Computed values

compound	symmetry	method	remark	result
strontium hydroxide	Pnma	DFT (r2SCAN)	-	unit-cell volume 232.6 Å³; number of formula units Z 4; volume per atom 11.63 Å³
ReO3-type molybdenum trioxide	Pm-3m	DFT (PBE)	doubtful	unit-cell volume (Z = 1) 55.53 Å³
HfPt8	I4/mmm	r2SCAN-L	-	unit-cell volume (Z = 2) 287.9 Å³
MgZnSSe	R3m	DFT (PBE)	-	unit-cell volume (hexagonal axes) 279.9 Å³; number of atoms in the cell 12